DFT results

Compound  Space group  Method  Result
orthorhombic strontium calcium cadmium sulfide SrCa2CdS4  Cmmm  DFT (r2SCAN)  unit cell volume 375.0 Å³; number of formula units Z 2
triclinic BaCdSeSO8  P1  DFT (PBEsol)  unit cell volume (Z = 1) 167.4 Å³
Ba3YWAs5  P-1  DFT (r2SCAN)  unit cell volume 1287 Å³; number of formula units Z 4
tetragonal Ta-Co-Zn compound TaCo3Zn2  P4/mmm  PET-OMat-S (machine-learned potential)  unit cell volume 76.58 Å³; number of atoms in the cell 6
tetragonal magnesium cadmium telluride MgCdTe2  I-42d  DFT (PBEsol)  unit cell volume 539.9 Å³; number of formula units Z 4
tetragonal aluminum gallium phosphide AlGaP2  P-4m2  PET-MAD-S 1.6 (machine-learned potential)  unit cell volume 81.54 Å³; number of formula units Z 1
inverse perovskite LiBaF3  -  PET-MAD-S 1.6 (machine-learned potential)  unit cell volume 63.15 Å³; number of atoms in the cell 5
tetragonal K2MgSiTe2Se2  P-421m  r²SCAN+rVV10  unit cell volume 467.4 Å³; number of atoms in the cell 16; volume per atom 29.21 Å³
monoclinic Ta-Nb-Mo compound TaNb3Mo4  P2/m  PET-OMat-S (machine-learned potential)  unit cell volume 135.4 Å³; number of formula units Z 1; volume per atom 16.92 Å³
tetragonal lead bromide PbBr2  P42/mnm  DFT (PBE)  unit cell volume (Z = 2) 238.2 Å³
trigonal Ga2NP  P3m1  MACE-MPA-0 (machine-learned potential)  unit cell volume (Z = 1) 64.39 Å³; volume per atom 16.10 Å³
ScTe3  P3m1  r²SCAN+D4  unit cell volume 375.8 Å³; number of formula units Z 3
rhombohedral potassium lanthanum selenide KLaSe2  R-3m  PET-OMat-S (machine-learned potential)  unit cell volume (hexagonal axes, 12 atoms) 395.2 Å³; volume per atom 32.93 Å³
orthorhombic SrHf8C2N8  Cmcm  DFT (r2SCAN)  unit cell volume 960.6 Å³; number of atoms in the cell 76
SrMgAg5  I-4m2  PET-MAD-S 1.6 (machine-learned potential)  unit cell volume (Z = 2) 290.5 Å³
δ-AuSn  P63/mmc  PET-OMATPES (a learned potential that was trained on r²SCAN), at its own relaxed structure and not DFT's  unit cell volume 92.08 Å³; number of atoms in the cell 4; volume per atom 23.02 Å³
hexagonal SiSn  P63mc  revTPSS  unit cell volume 108.3 Å³; number of formula units Z 2; volume per atom 27.08 Å³
tetragonal Mn-Ga compound Mn2Ga3  P4/m  DFT (r2SCAN)  unit cell volume 142.7 Å³; number of formula units Z 2; volume per atom 14.27 Å³
Mn3PtNi4  Cmmm  MACE-MPA-0 (machine-learned potential)  unit cell volume 202.0 Å³; number of atoms in the cell 16
cubic Hf-Co-Mg compound Hf2CoMg  F-43m  DFT (PBEsol)  unit cell volume 278.2 Å³; number of formula units Z 4
NbFe2Au7  P4/mmm  DFT (r2SCAN)  unit cell volume (20 atoms) 334.6 Å³
tetragonal BaGeN2  P4/nmm  MS1  unit cell volume 124.9 Å³; number of formula units Z 2
cubic Ti-Nb-Al compound Ti2NbAl  Fm-3m  DFT (r2SCAN)  unit cell volume 267.8 Å³; number of formula units Z 4; volume per atom 16.74 Å³
tetragonal Ba3Sc2Te2O12  P-4m2  DFT (r2SCAN)  unit cell volume (19 atoms) 266.8 Å³; volume per atom 14.04 Å³
tetragonal Hf-Ir-Cu compound Hf5Ir13Cu2  P4/mmm  DFT (PBE)  unit cell volume 309.4 Å³; number of formula units Z 1
Ba6RhS2Cl3  C2/m  r²SCAN+rVV10  unit cell volume 781.7 Å³; number of atoms in the cell 24
wurtzite HgTe  -  AM05  unit cell volume 140.3 Å³; number of atoms in the cell 4; volume per atom 35.09 Å³
antifluorite Li2Se  Fm-3m  DFT (PBEsol)  unit cell volume 213.6 Å³; number of formula units Z 4
cubic Laves phase LaIr2  -  vdW-DF-cx  unit cell volume 448.1 Å³; number of atoms in the cell 24
InGe3N3  R-3  DFT (r2SCAN)  unit cell volume (hexagonal axes) 798.0 Å³; number of atoms in the cell 42; volume per atom 19.00 Å³
monoclinic RhSi15C16  Cm  DFT (r2SCAN)  unit cell volume 672.6 Å³; number of atoms in the cell 64
cubic radium rhenium oxide RaReO3  Pm-3m  DFT (r2SCAN)  unit cell volume 68.30 Å³; number of formula units Z 1